Computed values

Formula; Space group; Method; Onset of interband transitions [eV]; Solar-weighted absorptance of an optically thick sample [%]; Luminous transmittance of a 10 nm thick film [%]; Hyperbolic window width [eV]; Absorptive part ε2 of the interband dielectric function averaged from 800 to 2500 nm
Mo3S2Se4Te2W; P3m1; r2SCAN+rVV10; 1.07; 59; 26; 0.00; 1.3
W2MoTe4S2; P3m1; r2SCAN+rVV10; 1.28; 60; 32; 0.00; 1.1
BaGe2Li2Mg2; R-3m; r2SCAN; 0.87; 57; 28; 0.00; 5.5
YScCSe; P-3m1; r2SCAN; 0.61; 64; 36; 0.00; 4.2
KAu3Si2; C2/m; r2SCAN; 0.37; 54; 26; 0.00; 12